Ca5Pt2Ag2 (Cmce) / r2SCAN / mean Bader charge (Ca): 1.34 e / mean Bader charge (Pt): -1.93 e / mean Bader charge (Ag): -1.42 e
orthorhombic BaRuN₃ (Cmcm) / r2SCAN / mean Bader charge (Ba): 1.49 e / mean Bader charge (Ru): 0.99 e / mean Bader charge (N): -0.83 e
TiNb2In (P4/mmm) / r2SCAN / mean Bader charge (Ti): 1.03 e / mean Bader charge (Nb): -0.01 e / mean Bader charge (In): -1.00 e
orthorhombic La₃CmO₇ (Cmcm) / r2SCAN / mean Bader charge (La): 2.15 e / mean Bader charge (Cm): 2.36 e / mean Bader charge (O): -1.26 e